r2SCAN+rVV10 predicts that RbSc5Se8 (space group C2/m) has an energy above hull of 0.0 meV/atom, a cohesive energy of 5.07 eV/atom and a density of 4.41 g/cm³.

r2SCAN+rVV10 predicts that PdF<sub>2</sub> (space group P2<sub>1</sub>/c, monoclinic) has an energy above hull of 77 meV/atom, a cohesive energy of 3.42 eV/atom and a density of 5.74 g/cm³. When PdF2 (phase not stated) is measured, the cohesive energy is 3.46 eV per atom (heats of formation) and the density is 5.8 g/cm³ (293 K).

r2SCAN+rVV10 gives C<sub>16</sub>H<sub>12</sub>I<sub>2</sub>MnN<sub>8</sub> (space group C2/c, monoclinic) an energy above hull of 232 meV/atom, a cohesive energy of 5.05 eV/atom, a density of 2.17 g/cm³ and a formation energy with spin-orbit coupling of -0.020 eV/atom.

DFT-r2SCAN gives orthorhombic antiperovskite Ca<sub>3</sub>GeO (space group Pnma, orthorhombic) an energy above hull of 0.0 meV/atom, a cohesive energy of 4.34 eV/atom and a density of 3.32 g/cm³.

r2SCAN+U+rVV10 gives Cd<sub>5</sub>MnBr<sub>12</sub> (space group C2/m, monoclinic) an energy above hull of 1 meV/atom and a density of 5.11 g/cm³.

DFT-r2SCAN predicts that wöhlerite (Na<sub>2</sub>Ca<sub>4</sub>ZrNbSi<sub>4</sub>O<sub>17</sub>F) has an energy above hull of 0.0 meV/atom, a cohesive energy of 6.25 eV/atom and a density of 3.44 g/cm³.

DFT-r2SCAN gives K3Cr(CN)6 (space group P21/c) an energy above hull of 158 meV/atom, a cohesive energy of 5.26 eV/atom and a density of 1.77 g/cm³. Experimentally, it has a density of 1.71 g/cm³.

r2SCAN+rVV10 gives Rb<sub>4</sub>CeY<sub>3</sub>Te<sub>8</sub> (space group R-3m, rhombohedral) an energy above hull of 3 meV/atom, a cohesive energy of 4.20 eV/atom, a density of 4.89 g/cm³ and a formation energy with spin-orbit coupling of -1.650 eV/atom.

DFT-r2SCAN gives YSbO4 (space group I41/a) an energy above hull of 55 meV/atom, a cohesive energy of 5.58 eV/atom, a density of 6.04 g/cm³ and a formation energy with spin-orbit coupling of -2.569 eV/atom.

r2SCAN+rVV10 predicts that KPbPaS4 (space group Imma) has an energy above hull of 51 meV/atom, a cohesive energy of 4.73 eV/atom, a density of 4.64 g/cm³ and a formation energy with spin-orbit coupling of -1.387 eV/atom.

r2SCAN+rVV10 predicts that C<sub>16</sub>H<sub>22</sub>N<sub>2</sub>O<sub>4</sub>S (space group P1, triclinic) has an energy above hull of 174 meV/atom, a cohesive energy of 4.66 eV/atom and a density of 1.37 g/cm³.

DFT-r2SCAN gives AgHg<sub>2</sub>AsO<sub>4</sub> (space group Pbam, orthorhombic) an energy above hull of 0.0 meV/atom, a cohesive energy of 3.08 eV/atom, a density of 8.09 g/cm³ and a formation energy with spin-orbit coupling of -0.829 eV/atom.

r2SCAN+rVV10 gives Sr2ZnBiN (space group P21/m) an energy above hull of 0.0 meV/atom, a cohesive energy of 3.44 eV/atom, a density of 6.05 g/cm³ and a formation energy with spin-orbit coupling of -0.841 eV/atom.

r2SCAN+rVV10 predicts that Rb<sub>2</sub>TlVSe<sub>4</sub> (space group I-42m, tetragonal) has an energy above hull of 26 meV/atom, a cohesive energy of 3.50 eV/atom, a density of 4.87 g/cm³ and a formation energy with spin-orbit coupling of -1.020 eV/atom.

r2SCAN+rVV10 predicts that C<sub>7</sub>H<sub>8</sub>BBrO<sub>3</sub> (space group P-1, triclinic) has an energy above hull of 222 meV/atom, a cohesive energy of 4.91 eV/atom and a density of 1.85 g/cm³.

r2SCAN+rVV10 gives VSe<sub>3</sub> (space group P2<sub>1</sub>/m, monoclinic) an energy above hull of 50 meV/atom, a cohesive energy of 3.86 eV/atom and a density of 5.64 g/cm³.

DFT-r2SCAN predicts that Na₂TaPN₄ (space group I4̄) has an energy above hull of 35 meV/atom, a cohesive energy of 5.01 eV/atom, a density of 4.82 g/cm³ and a formation energy with spin-orbit coupling of -0.925 eV/atom.

r2SCAN+U predicts that Cs<sub>2</sub>RbPuF<sub>6</sub> (space group Fm-3m, cubic) has an energy above hull of 37 meV/atom and a density of 4.91 g/cm³.

r2SCAN+rVV10 gives Sr6BiSb2P (space group P21/c) an energy above hull of 70 meV/atom, a cohesive energy of 3.50 eV/atom, a density of 4.29 g/cm³ and a formation energy with spin-orbit coupling of -1.166 eV/atom.

r2SCAN+U gives BiCuF<sub>5</sub> (space group C2/c, monoclinic) an energy above hull of 55 meV/atom, a density of 5.65 g/cm³ and a formation energy with spin-orbit coupling of -2.165 eV/atom.

DFT-r2SCAN gives Rb2EuP2O7 (space group C2/c) an energy above hull of 0.0 meV/atom, a cohesive energy of 5.22 eV/atom and a density of 4.23 g/cm³.

r2SCAN+U predicts that SrNi<sub>3</sub>Ti<sub>4</sub>O<sub>12</sub> (space group Im-3, cubic) has an energy above hull of 70 meV/atom and a density of 5.18 g/cm³.

r2SCAN+U gives Sr₂YMn₂GaO₇ (space group Ima2) an energy above hull of 43 meV/atom and a density of 5.06 g/cm³.

r2SCAN+rVV10 predicts that RbK2Tl2Cl5 (space group Immm) has an energy above hull of 16 meV/atom, a cohesive energy of 3.24 eV/atom, a density of 3.90 g/cm³ and a formation energy with spin-orbit coupling of -1.806 eV/atom.

r2SCAN+rVV10 gives CsKBeBr<sub>4</sub> (space group P2<sub>1</sub>/m, monoclinic) an energy above hull of 0.0 meV/atom, a cohesive energy of 3.36 eV/atom and a density of 3.74 g/cm³.

DFT-r2SCAN gives La<sub>2</sub>SnF<sub>8</sub> (space group C2/m, monoclinic) an energy above hull of 64 meV/atom, a cohesive energy of 5.52 eV/atom, a density of 5.79 g/cm³ and a formation energy with spin-orbit coupling of -3.868 eV/atom.

DFT-r2SCAN gives Y<sub>6</sub>CrSi<sub>2</sub>S<sub>14</sub> (space group P1, triclinic) an energy above hull of 0.0 meV/atom, a cohesive energy of 5.29 eV/atom and a density of 3.80 g/cm³.

DFT-r2SCAN predicts that Li<sub>5</sub>CoN<sub>2</sub>Br (space group P4/mmm, tetragonal) has an energy above hull of 6 meV/atom, a cohesive energy of 3.32 eV/atom and a density of 2.64 g/cm³.